Computed values

compound, space group, functional, Sommerfeld parameter γ [mJ/(mol K²)]
In₂NTi₂, No. 166, PBEsol+DMFT, 7.970
Hf5Fe4Ge, P4/mmm, PBEsol+DMFT, 14.84